Calculated properties

compound, space group, theory, bulk modulus in HSE06 [GPa], shear modulus in HSE06 [GPa], Young's modulus in HSE06 [GPa]
Be₂Al₆O₁₁, "P1̄, triclinic", DFT-HSE06, 229, 147, 364